DFT results

| Compound | Symmetry | Case | Theory | Mean sizes of spin moments in atomic spheres (Co) [μB] | Mean sizes of spin moments in atomic spheres (Ni) [μB] |
|---|---|---|---|---|---|
| NixCo1−xAl (x = 0.733) | Pm-3m | random substitutional alloy | DFT (r2SCAN) | 1.03 | 0.06 |